Simulation summary

r2SCAN+U gives a (001)-oriented surface of La3WO7 [P21/m] (half a layer of O termination above O and O, from the bulk band edges) a surface electron affinity (EA) of 2.27 eV.

r2SCAN with spin–orbit coupling predicts that NaPtPaSe3 [Cmcm] has a spin-splitting energy ΔE (VB) of 0.00 meV, a valence-band spin-splitting constant of 0.00 eV Å, a spin splitting of the conduction band of 0.00 meV and a spin-splitting strength α in the conduction band of 0.00 eV Å.

r2SCAN+U predicts that AgMo3O4(PO4)3 [P-1] has a shortest P–O distance of 1.52 Å, a shortest Mo–O distance of 1.67 Å and a shortest Ag–O distance of 2.42 Å.

TASK gives RbLi2Bi [Fm-3m] a conduction-band effective mass of 0.16 m_e.

r²SCAN gives Fe3Ge [Pmmn] a Ge local moment of -0.09 Bohr magnetons.

r2SCAN+U gives MnGeTeO6 [P-31c] a bulk modulus B of 140 GPa.

r2SCAN and HSE06 predicts that Eu3GaO6 [Cmc21] has a high-frequency dielectric constant of 3.92, a lattice contribution to the permittivity ε_latt of 9.74, a n of 1.98, a linear birefringence of 0.033, an optical reflectivity at photon energies below E_g of 0.108 and a high-frequency polarizability α_∞ of 16.6 Å³ per formula unit.

r²SCAN predicts that Ga9ON7 [P3m1] has a ΔE_f of -0.59 eV per atom.

GGA-PBEsol gives Mn7Ru [I4/mmm] (remark: not the ground state; doubtful) a volume of 10.8 Å3/atom.

r²SCAN gives Ta4VFe3 [Pmmm] a ρλ figure of merit along the worst transport axis of 17.0 ×10⁻¹⁶ Ω m².

r2SCAN+rVV10 predicts that MgCd3S2Se2 [R3m] has a calculated band gap E_g of 1.36 eV.

When AlN (P63mc) is measured, the band gap is 6.28 eV (wurtzite, 300 K) and the density is 3.3 g/cm³ (wurtzite, 298 K). HSE predicts that wurtzite aluminium nitride has a calculated minimum direct band gap of 5.62 eV, a ρ_calc of 3.28 g/cc and an energy above the convex hull of competing phases of -1506 meV atom⁻¹.